DFT results

Formula  Symmetry  Theory  Remark  Result
monoclinic Ta2TiVFe2  C2/m  PBEsol  -  conventional cell volume (Z = 2) 166.2 Å³
tetragonal NaLuO2  I4_1/amd  PBEsol  -  unit cell volume (16 atoms) 203.0 Å³
monoclinic La4PdPS2  P2/m  MS1  -  volume of the unit cell 214.3 Å³; number of atoms in the cell 8
trigonal PNS  P3_2  r2SCAN  -  volume of the conventional unit cell 147.1 Å³; number of atoms in the cell 9
orthorhombic La2Ru5B4  Fmmm  r2SCAN  -  unit cell volume (Z = 4) 632.3 Å³; volume per atom 14.37 Å³
orthorhombic CsBa3Si4  Pmmn  r2SCAN+rVV10  -  volume of the unit cell 519.5 Å³; number of atoms in the cell 16; volume per atom 32.47 Å³
monoclinic BaBe(PO4)F  Cc  r2SCAN  -  cell volume V (32 atoms) 398.4 Å³
tetragonal ZrP2S6  P4_2/m  vdW-DF3-opt2  -  unit cell volume (18 atoms) 421.9 Å³
Mn3Co2PtGe6  Cmmm  PET-OMat-S (machine-learned potential)  -  conventional cell volume 366.0 Å³; number of atoms in the cell 24; volume per atom 15.25 Å³
orthorhombic Hf2CuSi4  Cmcm  PBEsol  -  volume of the conventional unit cell 426.9 Å³; number of formula units Z 4
monoclinic K2MgZrSe3S  Pm  PET-MAD-S 1.6 (machine-learned potential)  -  unit cell volume 203.0 Å³; number of formula units Z 1
Ce2FeO4  I4/mmm  r2SCAN  doubtful  unit cell volume 183.0 Å³; number of atoms in the cell 14